Calculations on TlAlO₂ (space group Fd3̄m, cubic) with HSE06 hybrid DFT yield a calculated bandgap of 3.4 eV.
Calculations on BaMg₂SnBi (space group P4/nmm, tetragonal) with r2SCAN+rVV10 yield a calculated bandgap of 0.0 eV.
Calculations on InH₂F (space group P4/mmm, tetragonal) with optB88-vdW yield a calculated bandgap of 0.0 eV.
With DFT-LDA, we obtain for RuCoNi2 (space group R3m) a calculated bandgap of 0.0 eV.
With r2SCAN meta-GGA, we obtain for YZnAl (space group P3̄m1, trigonal) a calculated bandgap of 0.0 eV.
With HSE06@PBE, we obtain for Al₃SbAs₂ (space group I4̄m2, tetragonal) a calculated bandgap of 1.8 eV.
Calculations on LiCuAl₂ (space group P4/mmm, tetragonal) with r2SCAN meta-GGA yield a calculated bandgap of 0.0 eV.
With r2SCANh, we obtain for Be4In5Ir3S16 (space group P21/c) a calculated bandgap of 2.2 eV.
Calculations on Zr₂TiMoSe₈ (space group P2/m, monoclinic) with DFT-LDA yield a calculated bandgap of 0.0 eV.
Calculations on Ga₂SeS (space group P6₃mc, hexagonal) with r2SCAN+rVV10 yield a calculated bandgap of 1.6 eV.
Calculations on AlB₂N₂P (space group P3m1, trigonal) with BLYP yield a calculated bandgap of 0.6 eV.
Calculations on Ta₂GaC (space group R3m, rhombohedral) with r2SCAN meta-GGA yield a calculated bandgap of 0.0 eV.